According to DFT (PBE), SrCa3 [Pm-3m] has a ΔE_mix vs. Fm-3m Ca and Fm-3m Sr of 14.50 meV per atom.